DFT results

Mg2ZnCrN4 in I-42m was studied in DFT (r2SCAN), where its Zn 3d orbital occupancy per atom equals 9.9, its mean energy of the filled zinc 3d states measured from the valence band edge equals -5.78 eV, its Cr 3d orbital occupancy per atom equals 4.2, its mean energy of the filled chromium 3d states measured from the valence band edge equals -3.50 eV, its N 2p orbital occupancy per atom equals 4.5 and its mean energy of the filled nitrogen 2p states measured from the valence band edge equals -2.43 eV.